DFT results

With DFT-r2SCAN, we obtain for Pt₂PdIn in I4̄m2, No. 119 a free-carrier plasma energy without interband screening of 5.13 eV, a minimum principal-axis bare plasma energy ħω_p,min of 4.54 eV, a LSPR quality factor −ε′/ε″ (λ = 633 nm) of 0.19, a solar absorptance of an opaque sample of 38 %, a visible light transmittance of a 10 nm film of 21 % and a width of the energy range where the principal components of Re ε differ in sign of 0.00 eV.
Calculations on ScRuPdZn in Pmmm, No. 47 with DFT-r2SCAN yield a free-carrier plasma energy without interband screening of 4.68 eV, a minimum principal-axis bare plasma energy ħω_p,min of 3.97 eV, an energy of the lowest plasmon mode of 12.88 eV, a solar absorptance of an opaque sample of 45 %, a visible light transmittance of a 10 nm film of 19 % and a width of the energy range where the principal components of Re ε differ in sign of 0.00 eV.